X2-Y2SiO5 (space group C2/c)
functional: r2SCAN
electron effective mass for density of states calculations: 0.62 m_e
300 K effective density of conduction-band states N_C: 1.2e+19 per cm³
energy separation to the next conduction band: 0.33 eV
effective mass (holes): 4.0 m_e
valence band DOS mass: 7.3 m_e
effective density of states in the valence band at 300 K: 4.9e+20 per cm³

Sr2B5O9(OH) (space group P21/c)
functional: r2SCAN
electron effective mass for density of states calculations: 0.71 m_e
300 K effective density of conduction-band states N_C: 1.5e+19 per cm³
energy separation to the next conduction band: 0.30 eV
effective mass (holes): 12 m_e
valence band DOS mass: 11 m_e
effective density of states in the valence band at 300 K: 8.7e+20 per cm³

K5AsS4F2 (space group Amm2)
functional: r2SCAN+rVV10
electron effective mass for density of states calculations: 1.3 m_e
300 K effective density of conduction-band states N_C: 3.7e+19 per cm³
energy separation to the next conduction band: 1.72 eV
effective mass (holes): 4.1 m_e
valence band DOS mass: 5.7 m_e
effective density of states in the valence band at 300 K: 3.4e+20 per cm³

FrPrSe4 (space group P4/nbm)
functional: r2SCAN+rVV10
electron effective mass for density of states calculations: 1.6 m_e
300 K effective density of conduction-band states N_C: 5.2e+19 per cm³
energy separation to the next conduction band: 0.36 eV
effective mass (holes): 0.48 m_e
valence band DOS mass: 1.2 m_e
effective density of states in the valence band at 300 K: 3.2e+19 per cm³

K2LiAgF6 (potassium lithium silver fluoride) (space group Fm-3m)
functional: r2SCAN
electron effective mass for density of states calculations: 4.9 m_e
300 K effective density of conduction-band states N_C: 2.7e+20 per cm³
spacing of the two lowest conduction bands in the spin channel of the CBM: 0.09 eV
effective mass (holes): 3.0 m_e
valence band DOS mass: 4.6 m_e
effective density of states in the valence band at 300 K: 2.5e+20 per cm³

PdGeTeS2 (space group C2/m)
functional: r2SCAN+rVV10
electron effective mass for density of states calculations: 1.3 m_e
300 K effective density of conduction-band states N_C: 3.6e+19 per cm³
energy separation to the next conduction band: 0.03 eV
effective mass (holes): 0.89 m_e
valence band DOS mass: 1.3 m_e
effective density of states in the valence band at 300 K: 3.7e+19 per cm³

Rb3AcPu2Te6 (rubidium actinium plutonium telluride) (space group C2/m)
functional: r2SCAN+rVV10
electron effective mass for density of states calculations: 9.3 m_e
300 K effective density of conduction-band states N_C: 7.1e+20 per cm³
spacing of the two lowest conduction bands in the spin channel of the CBM: 0.00 eV
spin splitting between the conduction band edges: 1.10 eV
effective mass (holes): 0.52 m_e
valence band DOS mass: 0.45 m_e

SrLa2Se4 (strontium lanthanum selenide) (space group Fd-3m)
functional: r2SCAN+rVV10
electron effective mass for density of states calculations: 1.0 m_e
300 K effective density of conduction-band states N_C: 2.6e+19 per cm³
energy separation to the next conduction band: 0.00 eV
effective mass (holes): 1.4 m_e
valence band DOS mass: 6.3 m_e
effective density of states in the valence band at 300 K: 3.9e+20 per cm³